D022 TaGa$_{3}$, holes in the valence band; HSE06+SOC; largest ratio of power factor to scattering time at 300 K 3.0 ×10¹⁰ W/(m K² s); largest ratio of power factor to scattering time at 600 K 6.4 ×10¹⁰ W/(m K² s); largest ratio of power factor to scattering time at 900 K 7.6 ×10¹⁰ W/(m K² s)